Q: What does HSE06 hybrid DFT give for diindium selenide (In2Se) [#42] (pressure: 1.5 GPa)?
A: The density of states within about 0.2 eV of the Fermi energy is 0.298 states/eV per atom and the ⟨vF⟩ is 8.488 10⁵ m/s.

Task: estimate the optB88-vdW result for VCoGe2 [P4/nmm] (+1% biaxial strain in the (001) plane, other dimensions held).
Answer: density of states within about 0.2 eV of the Fermi energy 0.836 states/eV per atom, E_strain 2.944 meV per atom and mean in-plane normal stress in the tension-positive convention 3.072 GPa

Task: estimate the HSE06 hybrid DFT result for CrCoB [Fmmm].
Answer: density of states within about 0.2 eV of the Fermi energy 0.272 states/eV per atom, spin polarisation near the Fermi level -10.52 % and largest local magnetic moment (spin contribution) 1.839 μ_B

Q: What does HSE06 hybrid DFT give for Ni2CuTi5 [#44]?
A: The density of states within about 0.2 eV of the Fermi energy is 0.773 states/eV per atom.